Simulation summary

crystal	symmetry	case	method	remark	result
P3221 SiO2(10-10) on Pnma LaBO3(100)	-	-	r2SCAN+rVV10	-	minimum atom–atom distance between film and substrate 1.62 Å
HfZr2TiN4	C2/m	(010) surface, 7.9 Å film	r2SCAN+D3(BJ)	doubtful: it includes the strain energy of another functional's geometry	surface energy γ 3.23 J/m²
half-Heusler ZrCoSb	-	-	r2SCAN	-	highest infrared-active longitudinal optical mode frequency 288 cm^-1
Al7BN8	No. 8	-	r2SCAN	-	electron density-of-states effective mass 0.47 mₑ; effective density of states for electrons at room temperature 8.1e+18 cm^-3; energy of the next conduction band above the lowest one 1.10 eV; effective mass of a hole (m*_h) 1.3 mₑ; m_h* (DOS) 2.0 mₑ; valence-band effective DOS at room temperature 7.2e+19 cm^-3
BaSnSiSe4	No. 11	(1 0 0) facet, terminated by 2 Se, with Si beneath, from the bulk band edges	r2SCAN+rVV10	-	surface electron affinity (EA) 3.35 eV
Hg2TeO5	Pna21	-	r2SCAN+rVV10	-	density 9.45 g/cm³; energy relative to competing phases -3 meV/atom; cohesive energy (E_coh) 3.09 eV atom⁻¹
BiGaTeO6	No. 149	V_Bi	r2SCAN with HSE06 band edges	-	(2−/3−) triple acceptor level above the valence band 0.73 eV; (2−/3−) triple acceptor level below the conduction band 2.86 eV
NaMg3AlMo5O20	No. 2	-	r2SCAN	-	45 component of the elastic stiffness tensor in Voigt notation 1.0 GPa; 46 component of the elastic stiffness tensor in Voigt notation -1.4 GPa; 56 component of the elastic stiffness tensor in Voigt notation -2.2 GPa
Pb2HgO2Cl2	No. 12	-	r2SCAN+rVV10	-	isochoric specific heat capacity (298 K) 0.222 J/g·K
MnFe2	No. 63	(100) biaxial strain, ε_∥ = +2.4%, ε_⊥ = 0	r2SCAN	without LO-TO splitting	highest optical phonon frequency at Γ 287 cm^-1
V6AlGe	No. 200	-	r2SCAN	metallic, and in good metals electrons carry most of the heat	Pugh's ratio B/G 3.26; longitudinal sound velocity 6.44 km s⁻¹; shear-wave speed c_s 3.01 km s⁻¹; Debye velocity 3.38 km s⁻¹; Debye temperature θ_D 423 K; κ_ph,min 1.2 W/m-K
YO	No. 164	-	r2SCAN+rVV10	-	number of interstitial electrons per formula unit 0.35
Ir3S4	C2/m	-	r2SCAN	-	46 component of the elastic stiffness tensor in Voigt notation -8.8 GPa
baddeleyite-type HfO2	-	S_O-W_Hf pair	r2SCAN	a level of S_O–W_Hf may be missing	(4+/2+) transition level above the valence band 0.71 eV; (2+/+) double donor level above the valence band 2.20 eV; (+/0) donor level above the valence band 2.55 eV; (0/−) acceptor level above the valence band 3.80 eV
Zr3Pd4	No. 148	(4-3-11) facet	r2SCAN+rVV10	-	WF 3.96 eV
Sr4SnBiO	No. 63	-	r2SCAN+rVV10	-	V/N 31.1 Å³/atom
Pd5CuAu4	P4/mmm	-	r2SCAN	-	Drude plasma frequency 6.35 eV; √⟨v_F²⟩ 7.20 ×10⁵ m/s; bulk resistivity × electron mean free path 9.80 ×10⁻¹⁶ Ω m²; ω_p,min 5.63 eV; maximum Drude plasma frequency 6.68 eV; product of resistivity and electron mean free path along the most favourable axis 8.40 ×10⁻¹⁶ Ω m²
tetragonal AlGaAs2 (112) [zincblende (110)]/tetragonal CdSnP2 (110) heterojunction, coincidence cell 3	-	-	r2SCAN+rVV10 with dielectric-dependent hybrid r2SCAN band edges	not checked against measurements	barrier height for holes going from AlGaAs2 to CdSnP2 -0.01 eV; barrier height for electrons going from CdSnP2 to AlGaAs2 0.55 eV
Zn4B6O12Te	No. 217	-	r2SCAN	-	energy above the ground-state hull 1 meV/atom; cohesive energy (E_coh) 5.65 eV atom⁻¹; density 4.61 g/cm³; ΔE_f with SOC -2.197 eV atom⁻¹
BaMnO2Se	No. 63	600 K	r2SCAN	-	frequency ω at which the normalized cumulative κ_L reaches 50% 76 cm^-1; frequency ω at which the normalized cumulative κ_L reaches 90% 322 cm^-1
Ag2ScTe3	C2/m	-	r2SCAN+rVV10	-	density of electronic states at ε_F 0.40 per eV per atom
TiO2-SiO2 glass (molar ratio 64:36)	-	-	r2SCAN+rVV10	a learned potential made the glass	density 3.22 g/cm³
NbVW4Mo2	No. 115	-	r2SCAN	-	niobium 4d density of states at the Fermi energy per eV per niobium atom 0.25; vanadium 3d density of states at the Fermi energy per eV per vanadium atom 0.41; tungsten 5d density of states at the Fermi energy per eV per tungsten atom 0.30; molybdenum 4d density of states at the Fermi energy per eV per molybdenum atom 0.38
Sr2SnO4	No. 64	-	HSE06+BSE	-	RI at 589 nm (incl. excitons) 1.970
C13H8BrNOS	No. 4	-	r2SCAN+rVV10	-	46 component of the elastic stiffness tensor in Voigt notation 1.3 GPa
SrMgSnSe4	No. 43	-	MS2	-	ΔH_f -1.18 eV atom⁻¹
ZnIn2O4	No. 62	-	r2SCAN	-	computed energy gap 1.23 eV
C22H12MnO8	P-1	-	r2SCAN+rVV10	-	F_vib including zero-point energy at 50 K 189 meV/atom; F_vib including zero-point energy at 100 K 189 meV/atom; F_vib including zero-point energy at 200 K 184 meV/atom; F_vib including zero-point energy at 298 K 175 meV/atom; F_vib including zero-point energy at 600 K 130 meV/atom; F_vib including zero-point energy at 1000 K 32 meV/atom
YCu4Al8Si	No. 139	-	r2SCAN	-	reflectance at 450 nm 57 %; reflectance at 550 nm 48 %; reflectance at 633 nm 47 %; reflectance at 650 nm 47 %
MgZnS2	No. 122	300 K	r2SCAN	-	median heat-carrier MFP 220 nm; median speed of heat-carrying phonons 3.0 km s⁻¹; thermal-conductivity-weighted median phonon lifetime 54 ps
CoScTe	No. 216	600 K	r2SCAN	-	50% quantile of the κ_L-weighted phonon frequency distribution for a 100 nm grain size 102 cm^-1; 90% quantile of the κ_L-weighted phonon frequency distribution for a 100 nm grain size 151 cm^-1
2H-AlN	-	Si_Al-Zr_Al pair	HSE06	the host may rearrange around Si_Al–Zr_Al(-1)	binding energy (Si_Al⁺ + Zr_Al⁻ + e⁻ ⇌ (Si_Al–Zr_Al)⁻, positive = bound) 1.34 eV